DFT results

When Co4CrSbO8 (C2/m) is calculated with PBE+U, the cell volume V (Z = 2) is 319.5 Å³.

We ran r²SCAN+rVV10 on RbYSe2 (R-3m, #166) and found that its volume of the conventional unit cell (hexagonal axes, 12 atoms) is 361.9 Å³.